Calculated properties

formula & space group & case & functional & remark & result \\
\hline
Sr3Au8In3 & C2/m, monoclinic & - & DFT (r2SCAN) & - & shear modulus 19.9 GPa; Young's modulus 54.4 GPa; Poisson ratio 0.37; density 10.9 g/cm³; hydrostatic bulk modulus 66.9 GPa; universal anisotropy index 0.47 \\
W2Ta3Ni & P4/mmm, tetragonal & - & DFT (PBEsol) & - & density of states within about 0.2 eV of the Fermi level 0.931 states/eV per atom \\
Y2SbO2 & I4/mmm, tetragonal & - & BEEF-vdW & - & volume 20.1 Å³/atom \\
low quartz (silicon dioxide) & - & nearest-neighbor As_Si–As_Si pair & hybrid DFT (HSE06) & the host may rearrange around As_Si–As_Si(0) & binding energy (positive if they attract) (As_Si(-1) + As_Si(+1) → As_Si–As_Si(0)) 2.00 eV \\